First-principles data

When GaS2BrO8 [C2/m] is calculated with DFT (r2SCAN), the volume of the conventional unit cell is 355.4 Å³, the number of atoms in the cell is 24 and the volume per atom is 14.81 Å³.
We ran r2SCAN+rVV10 on GeGa2Te4 [R-3m] and found that its unit cell volume (hexagonal axes) is 569.6 Å³ and its number of atoms in the cell is 21.
We ran PET-OMat-S (machine-learned potential) on La2Ni2SnSiP2 [P4mm] and found that its conventional cell volume (8 atoms) is 166.0 Å³.
We ran PET-MAD-S 1.6 (machine-learned potential) on dicalcium germanide (Ca2Ge) [P63/mmc] and found that its conventional cell volume is 157.9 Å³ and its number of atoms in the cell is 6.
We ran DFT (PBE) on TbRuB2 [Pnma] and found that its unit-cell volume (Z = 4) is 201.6 Å³ and its volume per atom is 12.60 Å³.
We ran r2SCAN+rVV10 on Ca3Au2Bi2 [Immm] and found that its unit-cell volume (14 atoms) is 393.5 Å³ and its volume per atom is 28.11 Å³.
When zinc telluride (ZnTe) [P63mc] is calculated with PET-OMat-S (machine-learned potential), the volume of the conventional unit cell is 354.6 Å³ and the number of atoms in the cell is 12.
We ran DFT (r2SCAN) on TaRhCuNi3 [R3m] and found that its cell volume (hexagonal axes) is 217.3 Å³ and its number of formula units Z is 3.